First-principles data

Compound	Symmetry	Theory	Remark	Result
Ca2SeO	P4/mmm	RPBE+D3	-	unit cell volume (4 atoms) 85.48 Å³
ErPt5	P6/mmm	r2SCAN	-	unit cell volume (6 atoms) 107.9 Å³; volume per atom 17.98 Å³
NbV3Cr4Al4 intermetallic	P-3m1, No. 164	r2SCAN	-	unit cell volume 175.6 Å³; number of formula units Z 1
MoRu intermetallic	Pm-3m, No. 221	r2SCAN	doubtful	unit cell volume (Z = 1) 29.87 Å³
sodium gadolinium fluoride (NaGdF4)	P3, No. 143	r2SCAN+rVV10	-	unit cell volume 221.4 Å³; number of formula units Z 3
CsHBr2	I4/mcm, No. 140	r2SCAN	-	unit cell volume 559.6 Å³; number of atoms in the cell 16
Pb4CdTe5	I4/mmm	HSE06	-	unit cell volume 666.7 Å³; number of atoms in the cell 20
Zr4AsP	Imma	r2SCAN+SOC	-	unit cell volume 461.1 Å³; number of formula units Z 4
ZrGeO4	I41/a	revPBE	-	unit cell volume 263.9 Å³; number of atoms in the cell 24
cesium lutetium gallium oxide (Cs2LuGaO4)	Cc, No. 9	r2SCAN	-	unit cell volume (Z = 4) 727.0 Å³
barium hafnium zirconium oxide (Ba3HfZr2O9)	Cmmm, No. 65	PBE	-	unit cell volume 452.3 Å³; number of formula units Z 2
Al7GaTe4Se4	R3m, No. 160	PET-OMat-S+D3(BJ) (machine-learned potential)	-	unit cell volume (hexagonal axes) 1313 Å³; number of formula units Z 3
half-Heusler YPtSb	-	PBEsol	-	unit cell volume (Z = 4) 278.2 Å³
chromium molybdenum silver sulfide (CrMoAg6S8)	Amm2, No. 38	PBEsol	-	unit cell volume (Z = 2) 684.6 Å³
aluminum selenide (AlSe)	P6_3mc, No. 186	rev-vdW-DF2	-	unit cell volume 401.5 Å³; number of atoms in the cell 16
Li6BP(PO4)2	Imm2, No. 44	r2SCAN+rVV10	-	unit cell volume 1548 Å³; number of formula units Z 8; volume per atom 10.75 Å³
barium indium telluride (BaIn2Te4)	P1, No. 1	r2SCAN+rVV10	-	unit cell volume 266.7 Å³; number of formula units Z 1; volume per atom 38.10 Å³
NiSn2 intermetallic	I4/mcm, No. 140	r2SCAN	-	unit cell volume (12 atoms) 225.8 Å³; volume per atom 18.82 Å³
Zr2Co intermetallic	I4/mmm, No. 139	r2SCAN	-	unit cell volume 112.3 Å³; number of formula units Z 2
GaAsO4	C222_1, No. 20	MACE-MPA-0 (machine-learned potential)	-	unit cell volume 409.0 Å³; number of atoms in the cell 24
PtIn6 intermetallic	P4/mmm, No. 123	BEEF-vdW	-	unit cell volume 186.4 Å³; number of formula units Z 1
α-GeS	-	rev-vdW-DF2	-	unit cell volume (Z = 4) 167.4 Å³; volume per atom 20.92 Å³
Ti6Sn2O	Fm-3m	r2SCAN	-	unit cell volume 576.7 Å³; number of formula units Z 4; volume per atom 16.02 Å³
LaAlO3	Imma	HSE06	-	unit cell volume 216.6 Å³; number of formula units Z 4